DFT results

Compound  Symmetry  Functional  Remark  Result
GaKTe  Imma  r2SCAN  -  magnetic moment 0.00 μB per formula unit
AlGaIr4Co2  P4/mmm  LDA  another spin order may be lower  net magnetisation 5.43 μB per formula unit
Ta2CoTe6  C2/m  r²SCAN+rVV10  the magnetic order is undecided  net moment per formula unit 0.00 μB
RuCrO5  Immm  r²SCAN+rVV10  -  total spin moment per formula unit 0.00 μB
Mo3Se3I  R-3  r²SCAN+rVV10  -  magnetic moment 0.00 μB/formula unit
Zn3AcN3  R-3c  HSE06  -  total magnetic moment 0.00 μB per formula unit
Nb24ScLa7O72  Cm  r2SCAN  -  magnetic moment per formula unit 0.00 μB
Li2SrAl  Fm-3m  r2SCAN  -  magnetic moment per formula unit 0.00 μB
Cu2RhFe  I-4m2  r2SCAN  -  total magnetic moment 3.93 μB/formula unit
W2NbTaB4  Pmm2  r2SCAN  -  net moment per formula unit 0.00 μB
Au3NaS2  Cccm  r²SCAN+rVV10  -  total magnetic moment per formula unit 0.00 μB
KSi3O5N  P21  r2SCAN  -  total spin moment per formula unit 0.00 μB
RuNb2O6  P321  r2SCAN  -  total magnetic moment 0.00 μB per formula unit
InNi2Co2Sb  P-6m2  PBEsol  not the ground state  total spin moment per formula unit 2.19 μB
Ni3Rb2S4  P63/mmc  PBE  -  magnetic moment 0.00 μB/formula unit
SnInTe2  R-3m  r²SCAN+rVV10  -  magnetic moment per formula unit 0.00 μB
K4Na4O7  P-6m2  r2SCAN  -  total magnetic moment 0.00 μB per formula unit
AlGdF6  Fm-3m  r2SCAN  the magnetic order is undecided  total magnetic moment 7.00 μB/formula unit
Mg15NiSn16P32  P-4  r²SCANh  the magnetic order is undecided  total spin moment per formula unit 2.00 μB
NiPt2Co  Cmmm  PBE  not the ground state  net moment 0.00 μB/formula unit
K2Ca2Si2O7  P63/mmc  r²SCAN+rVV10  -  total magnetic moment 0.00 μB/formula unit
Pb2O5Se  C2/m  r²SCAN+rVV10  -  magnetic moment 0.00 μB/formula unit
HfTiNbSnB5  Cmcm  r2SCAN  -  net magnetisation per formula unit 0.00 Bohr magnetons
Pd(NH2)2  Immm  optB86b-vdW  -  magnetic moment 0.00 μB per formula unit